{"formula": "Ge1 O8 Zr3", "sg": "I-42m", "case": "p-type carriers", "xc": "PBEsol on HSE06 bands+SOC", "remark": "The power factor isn't converged with the carriers' mesh of wavevectors", "carrier drift mobility in the a direction at 300 K [cm² V⁻¹ s⁻¹]": 6.5, "drift mobility μc along c at T = 300 K [cm² V⁻¹ s⁻¹]": 6.7}
{"formula": "As2 Cd1", "sg": "I4122", "case": "p-type carriers", "xc": "PBEsol on HSE06 bands+SOC", "remark": "Along at least one direction, the mobility isn't converged; The power factor isn't converged with the carriers' mesh of wavevectors", "carrier drift mobility in the a direction at 300 K [cm² V⁻¹ s⁻¹]": 150, "drift mobility μc along c at T = 300 K [cm² V⁻¹ s⁻¹]": 140}